Simulation summary

1. PdPt5Cu2 [I4/mmm, tetragonal]: EAM (force field) unit cell volume (Z = 2) 222.1 Å³
2. ZrAg3 [P4/nmm, tetragonal]: PET-MAD-S 1.6 (machine-learned potential) unit cell volume (8 atoms) 151.2 Å³